DFT (PBEsol) run on Rh2Co5Ni in R3m finished: unit-cell volume (hexagonal axes, 24 atoms) = 274.7 Å³
rSCAN run on C in Fd3̄m, No. 227 finished: unit-cell volume (8 atoms) = 45.03 Å³
PET-MAD-S 1.6 (machine-learned potential) run on LiBiTe2 in R3m finished: unit-cell volume (hexagonal axes, Z = 3) = 456.1 Å³
CHGNet 0.3.0 (machine-learned potential) run on InPd in P2₁3, No. 198 finished: unit-cell volume (Z = 4) = 148.4 Å³, volume per atom = 18.55 Å³
r2SCAN meta-GGA run on rock-salt BrNa in Fm3̄m, No. 225 finished: unit-cell volume (8 atoms) = 209.4 Å³, volume per atom = 26.18 Å³
MACE-MPA-0 (machine-learned potential) run on BaCdOSe in Pm finished: unit-cell volume = 405.6 Å³, number of formula units Z = 4
DFT (PBE) run on CuPt-ordered AsGa₂P finished: unit-cell volume (hexagonal axes, 12 atoms) = 271.2 Å³
r2SCAN meta-GGA run on Al₂O₆W in P3̄1m, No. 162 finished: unit-cell volume (Z = 1) = 83.61 Å³
r2SCAN meta-GGA run on Au₂Hf₅Pd₄Sn₆ in Cm, No. 8 finished: unit-cell volume (Z = 2) = 768.4 Å³
PET-MAD-S 1.6 (machine-learned potential) run on PbS₃Se₂Zn₄ in C2/m, No. 12 finished: unit-cell volume (Z = 2) = 396.8 Å³, volume per atom = 19.84 Å³
rVV10 run on GaMgNiSr in R3m, No. 160 finished: unit-cell volume (hexagonal axes) = 283.9 Å³, number of atoms in the cell = 12, volume per atom = 23.66 Å³
DFT (PBE) run on CoH₂La₂ in I4/mmm, No. 139 finished: unit-cell volume = 176.8 Å³, number of formula units Z = 2, volume per atom = 17.68 Å³
rigid-ion Morse (force field) run on Ba₂GeO₄ in Ama2, No. 40 finished: unit-cell volume = 522.5 Å³, number of atoms in the cell = 28
PET-OMAD-S (machine-learned potential) run on Sn5C4Ge in P3m1 (remark: doubtful: it relaxed to a cell whose proportions differ from the given one's by over 8%) finished: unit-cell volume (10 atoms) = 178.9 Å³
MACE-MPA-0 (machine-learned potential) run on Be2HgSSe2 in Cmc21 finished: unit-cell volume = 477.8 Å³, number of formula units Z = 4, volume per atom = 19.91 Å³
DFT (PBEsol) run on Ba(IO₃)₂·H₂O in C2/c, No. 15 finished: unit-cell volume = 698.9 Å³, number of formula units Z = 4, volume per atom = 14.56 Å³
r2SCAN meta-GGA run on Ag₁₅Cu₈HgO₃₂P₈ in P1, No. 1 finished: unit-cell volume = 1638 Å³, number of atoms in the cell = 128
r2SCAN meta-GGA run on BeSSeTeZn₂ in C2, No. 5 finished: unit-cell volume = 516.6 Å³, number of atoms in the cell = 24
DFT (PBE) run on AlLiN₄Si₂ in Pc, No. 7 finished: unit-cell volume (Z = 2) = 158.7 Å³
r2SCAN meta-GGA run on B₄BiGa₃O₁₂ in R32, No. 155 finished: unit-cell volume (hexagonal axes, 60 atoms) = 586.2 Å³
r2SCAN+U run on RbMnW2O8 in C2/m finished: unit-cell volume (Z = 2) = 424.1 Å³
r2SCAN meta-GGA run on Sr2CaCo3Si6 in C2/m finished: unit-cell volume = 433.7 Å³, number of formula units Z = 2
r2SCAN meta-GGA run on Ag₄Ce₃Sn₄ in Immm, No. 71 finished: unit-cell volume = 545.8 Å³, number of atoms in the cell = 22, volume per atom = 24.81 Å³
vdW-DF-cx run on ZrMo2O8 in C2/c finished: unit-cell volume (Z = 4) = 572.6 Å³, volume per atom = 13.01 Å³
r2SCAN+rVV10 run on BrCl₂RbSr in P4/mbm, No. 127 finished: unit-cell volume = 345.5 Å³, number of formula units Z = 2, volume per atom = 34.55 Å³
r2SCAN meta-GGA run on FePt2Au in R-3m finished: unit-cell volume (hexagonal axes) = 183.0 Å³, number of formula units Z = 3
DFT (PBEsol) run on O₈SiTiZr₂ in Imm2, No. 44 finished: unit-cell volume = 260.8 Å³, number of atoms in the cell = 24, volume per atom = 10.87 Å³
r2SCAN+D3(BJ) run on Be4Br6ICl in P1 finished: unit-cell volume = 330.1 Å³, number of formula units Z = 1
r2SCAN meta-GGA run on AlAsPTl in R3m, No. 160 finished: unit-cell volume (hexagonal axes) = 602.7 Å³, number of atoms in the cell = 24
r2SCAN+D3(BJ) run on Hf₂PtSe₈Ti in P2/m, No. 10 finished: unit-cell volume = 282.6 Å³, number of atoms in the cell = 12
r2SCAN meta-GGA run on Bi₇Na₈PdSb₂ in Pm, No. 6 finished: unit-cell volume = 982.8 Å³, number of atoms in the cell = 36, volume per atom = 27.30 Å³
SevenNet-l3i5 (machine-learned potential) run on Cs2PdCuCl6 in I4/mmm finished: unit-cell volume = 572.1 Å³, number of formula units Z = 2, volume per atom = 28.61 Å³